{"compound": "C8H15ClFNO4", "space_group": "P-1", "method": "r2SCAN+rVV10", "dNN(H–N) [Å]": 1.03, "dNN(C–H) [Å]": 1.08, "dNN(C–O) [Å]": 1.21, "dNN(C–F) [Å]": 1.39, "dNN(H–Cl) [Å]": 2.18}